tetragonal VYSi (P4/nmm) by r2SCAN -> real part of the relative permittivity at 633 nm 4.2, imaginary permittivity ε″ at 633 nm 22
orthorhombic thulium tritelluride (Cmcm) by r²SCAN+rVV10 -> real part of the relative permittivity at 633 nm -3.8, imaginary permittivity ε″ at 633 nm 2.7
Mg8InAl2 (Imm2) by r2SCAN -> real part of the relative permittivity at 633 nm -32, imaginary permittivity ε″ at 633 nm 31
orthorhombic Ga<sub>2</sub>AgY (Pnma) by r2SCAN -> real part of the relative permittivity at 633 nm 7.6, imaginary permittivity ε″ at 633 nm 33